As measured, unstrained GeMgO3 (phase not stated) has a refractive index of 1.759 (at 589 nm, greatest principal value). At the HSE06+BSE level, GeMgO3 in P21/m (-3% uniaxial strain parallel to [010]) shows a binding energy of the lowest zero-momentum exciton of 0.733 eV, a first bright exciton energy E_X of 4.793 eV and a BSE refractive index at 589 nm of 1.795.
According to HSE06+BSE, C6F6 in P21/c has a binding energy of the lowest zero-momentum exciton of 2.143 eV and a BSE refractive index at 589 nm of 1.692.
According to HSE06+BSE, Ag2BO4Sc in I-4 has a binding energy of the lowest zero-momentum exciton of 0.440 eV and a first bright exciton energy E_X of 2.414 eV.
At the HSE06+BSE level, Cl5InMg in Immm shows a binding energy of the lowest zero-momentum exciton of 0.990 eV and a first bright exciton energy E_X of 2.697 eV.
At the G0W0+BSE level, BaC2N2Se2 in C2/c shows a binding energy of the lowest zero-momentum exciton of 1.692 eV, a first bright exciton energy E_X of 5.231 eV and a BSE refractive index at 589 nm of 1.879.
At the HSE06+BSE level, BaHfP2O8 in P-3m1 (-1.5% biaxial strain in the (0001) plane) shows a binding energy of the lowest zero-momentum exciton of 1.060 eV and a BSE refractive index at 589 nm of 1.790.
According to HSE06+BSE, F5I in Cmc21 ((001) biaxial strain, ε = +1%) has a binding energy of the lowest zero-momentum exciton of 2.951 eV, a first bright exciton energy E_X of 3.657 eV and a BSE refractive index at 589 nm of 1.602.
At the G0W0+BSE level, CSe2 in P42/mnm (P = 0.5 GPa, initial space group P42/mnm) shows a binding energy of the lowest zero-momentum exciton of 1.620 eV and a first bright exciton energy E_X of 2.737 eV.
According to HSE06+BSE, BeCN2 in I-4m2 (-1% uniaxial strain along [001]) has a binding energy of the lowest zero-momentum exciton of 1.255 eV and a BSE refractive index at 589 nm of 2.034.
At the HSE06+BSE level, AgAlO8Se2 in C2/m shows a binding energy of the lowest zero-momentum exciton of 1.158 eV and a BSE refractive index at 589 nm of 1.792.
According to G0W0+BSE, F6Mo in Im-3m (under an applied pressure of 6 GPa) has a binding energy of the lowest zero-momentum exciton of 4.097 eV, a first bright exciton energy E_X of 4.520 eV and a BSE refractive index at 589 nm of 1.564.
At the HSE06+BSE level, Mg2PbCl6 in P-31m (+1.5% biaxial strain in the (0001) plane) shows a binding energy of the lowest zero-momentum exciton of 0.800 eV, a first bright exciton energy E_X of 4.457 eV and a BSE refractive index at 589 nm of 2.077.
In the lab, N2 (solid) at ambient pressure shows a refractive index of 1.22 (4 K). According to HSE06+BSE, gamma-N (under an applied pressure of 2 GPa) has a binding energy of the lowest zero-momentum exciton of 4.935 eV, a first bright exciton energy E_X of 7.553 eV and a BSE refractive index at 589 nm of 1.480.
According to HSE06+BSE, CdCl6RbSb in P312 has a binding energy of the lowest zero-momentum exciton of 1.027 eV, a first bright exciton energy E_X of 3.366 eV and a BSE refractive index at 589 nm of 2.047.
Experiment gives unstrained BiO4V (phase not stated) a refractive index of 2.45 (at 670 nm, mean index). According to HSE06+BSE, tetragonal zircon BiO4V in I41/amd ((100) biaxial strain, ε = -1.6%) has a binding energy of the lowest zero-momentum exciton of 0.477 eV, a first bright exciton energy E_X of 3.300 eV and a BSE refractive index at 589 nm of 2.451.
Measurements on C2MgNa2O6 (R-3) find a refractive index of 1.594 (at 589 nm, in the basal plane). According to HSE06+BSE, eitelite C2MgNa2O6 has a binding energy of the lowest zero-momentum exciton of 3.143 eV and a BSE refractive index at 589 nm of 1.656.